{"formula": "Ag6TaNbTe8", "sg": "P-4m2", "xc": "r2SCAN+rVV10", "electron DOS mass mde [m_e]": 1.2, "effective density of states in the conduction band at 300 K [cm⁻³]": 3.4e+19, "energy difference between the first and second conduction bands [eV]": 0.07, "hole effective mass mh* [m_e]": 0.58, "m*_DOS,h [m_e]": 1.4, "VB effective density of states at 300 K [cm⁻³]": 4e+19}
{"formula": "Fe1 Mg1 O14 P4 V1", "sg": "P1", "xc": "r2SCAN+U", "main component Vzz of the EFG tensor at V [×10²¹ V/m²]": -7.06, "V quadrupolar asymmetry parameter ηQ": 0.99, "abs(CQ) for V [MHz]": 8.88, "highest ν_NQR(V) [MHz]": 1.70}
{"formula": "Be1 C1 N2", "sg": "I-4m2", "case": "electron carriers", "xc": "HSE06+SOC", "Seebeck coefficient at 900 K and a carrier concentration of 1e+18 cm⁻³ [uV/K]": -714, "Seebeck coefficient at 900 K and a carrier concentration of 1e+19 cm⁻³ [uV/K]": -516, "Seebeck coefficient at 900 K and a carrier concentration of 1e+20 cm⁻³ [uV/K]": -321, "Seebeck coefficient at 900 K and a carrier concentration of 1e+21 cm⁻³ [uV/K]": -158}
{"formula": "Br2 Cl4 Ir1 Tl2", "sg": "C2/m", "xc": "r2SCAN+rVV10", "DOS(EF) [per eV per atom]": 0.60}
{"formula": "C13H9ClN2O2S", "sg": "P-1", "xc": "r2SCAN+rVV10", "effective mass of electrons (5° from the normal to the a–c plane) [m_e]": 2.5, "me* (4° from [101]) [m_e]": 15}
{"formula": "Heusler ScPd2Sn", "sg": "Fm-3m", "xc": "r2SCAN meta-GGA", "superconducting pairing gap [meV]": 0.42, "relative spread of SC gap values [%]": 79, "London penetration depth λL [nm]": 58, "SC coherence length (ξ) [nm]": 160, "phonon-enhanced Sommerfeld coefficient [mJ/(K² mol of formula units)]": 7.1, "sum of the spin-up and spin-down DOS at the Fermi energy [per eV per atom]": 0.43}
{"formula": "O5 Si1 Zn2", "sg": "Imm2", "xc": "r2SCAN meta-GGA", "C44 [GPa]": 18.2, "C55 [GPa]": 37.4, "C66 [GPa]": 31.2}
{"formula": "Mn1 N3 Sr3", "sg": "P6_3/m", "xc": "DFT (PBEsol)", "electron-phonon mass enhancement parameter λ of minority-spin carriers": 0.21, "electron–phonon transport coupling constant λtr for minority-spin carriers": 0.21}